Computed values

1. AgI (silver iodide) (space group F-43m): r2SCAN+rVV10 shear modulus 4.1 GPa, Young's modulus E 11.7 GPa, Poisson coefficient 0.44, mass density 5.63 g/cm³, hydrostatic bulk modulus 32.2 GPa, universal anisotropy index (5G_V/G_R + K_V/K_R − 6) 1.9; vs lab value: density 5.67 g/cm³ (sphalerite), bulk modulus 24.3 GPa (zincblende); AgI (β, P63mc): shear modulus 4.4 GPa, Young's modulus 12 GPa, Poisson's ratio 0.4
2. InCdCa2 (space group P4/mmm): PBEsol lowest optical phonon frequency at Γ (imaginary shown as negative) 76.52 cm-1
3. CdMgS2 (space group P3m1): r²SCAN (remark: without LO-TO splitting) ω_max(Γ) 329 cm-1
4. MnV(PO4)2F2 (space group P-1): r2SCAN+U T_MF 21 K, T_CW 7.6 K, magnon bandwidth 4.6 meV, maximum magnon velocity v_max 1.2 km/s
5. Au (111)/GdScO3 (001), fit 2: r2SCAN+rVV10 (remark: this method failed a lab check: work of separation) work of separation per unit area 1.10 J m-2
6. PuK2O2Cl4 (space group C2/m): r2SCAN+rVV10 magnitude of the spin contribution to the plutonium magnetic moment in the presence of SOC 1.49 μ_B, total spin moment M_spin with spin–orbit coupling (SOC) 1.87 μB per formula unit
7. SnIn3La4 (space group Pmm2): r²SCAN (remark: metallic, and in good metals electrons carry most of the heat) B/G 1.89, longitudinal sound velocity 3.69 km/s, speed of sound (transverse waves) 2.06 km/s, average speed of sound 2.29 km/s, Debye temperature 213 K, minimum lattice thermal conductivity 0.42 W/m·K
8. Zn2Pt2MgSr (space group P-3m1): r²SCAN unscreened Drude ħω_p 5.21 eV, minimum Drude plasma frequency over polarization directions 3.77 eV, lowest plasmon energy 6.87 eV, quasi-static Q_LSPR (−ε_1/ε_2) at 633 nm 0.42, α_s (opaque sample) 36 %
9. γ-lithium beryllium silicate: r²SCAN hole effective mass along a 1.9 mₑ, hole effective mass along the c axis 2.9 mₑ, hole effective mass along the b axis 4.4 mₑ
10. Mg2Na2SbP (space group P4/nmm), 2 + 2 superlattice: PET-OMat-S (machine-learned potential) E_f -0.55 eV atom⁻¹
11. MnNa6S4 (space group P63mc): r2SCAN and HSE06 single-crystal elastic constant C11 55.6 GPa, single-crystal elastic constant C12 29.7 GPa, single-crystal elastic constant C13 19.5 GPa, single-crystal elastic constant C33 52.2 GPa, single-crystal elastic constant C44 14.5 GPa
12. SiO2 (001) (I-42d)/NaCl (100) heterojunction: r2SCAN+rVV10 with HSE06 band edges valence-band offset (film minus the substrate) -2.07 eV, conduction-band offset (film minus the substrate) -0.93 eV
13. Sc2Hf4Sn3N3 (space group C2/c), 119Sn Mössbauer spectrum: r²SCAN mean isomer shift δ with respect to CaSnO3 or SnO2 2.00 mm/s
14. GaMgAs (space group C2): r²SCAN E_f -0.42 eV atom⁻¹
15. SrMg2Ag2 (space group I4/mmm): r²SCAN hyperbolic bandwidth 0.00 eV, interband ε_2 averaged over 800–2500 nm 31
16. TaInY2O7 (space group Ama2): PBEsol mean atomic volume 12.8 Å³ per atom
17. GaPt2Sr2 (space group Immm): r²SCAN Pt–Ga nearest-neighbor distance 2.58 Å, Sr–Pt nearest-neighbor distance 3.19 Å
18. F (fluorine) (space group P63/m), at 4 GPa: r2SCAN+D3(BJ) lowest optical phonon frequency at Γ (imaginary shown as negative) -93.09 cm-1
19. Cd2Ge2As3P (space group C2), (100) slab: r2SCAN+rVV10 surface formation energy 0.82 J m-2
20. Al2SrAs2 (space group P63/mmc), pair of Al_As and As_Al antisite defects, charge: 0: r²SCAN antisite pair formation energy (nearby sites) 3.70 eV
21. ZrN (space group Fm-3m), Re migration by the vacancy mechanism, rock-salt, on Zr's site, paired with a vacancy of Zr: r²SCAN (remark: The lowest form has the vacancy as far from the guest as the definition allows, so they may repel, and be kept together only by the definition) 3D migration barrier 3.40 eV, highest transition-state energy among solute hops 3.16 eV
22. MoW2Se4Te2 (space group P3m1), -0.75% biaxial strain in the (0001) plane: rev-vdW-DF2 mean atomic volume 22.5 Å³ per atom
23. InAu4Y2Ca (space group R-3m): r²SCAN mean atomic volume 22.0 Å³ per atom
24. PdIrMg4Si2 (space group P-6m2): r²SCAN total DOS at the Fermi energy calculated with SOC 0.17 per eV per atom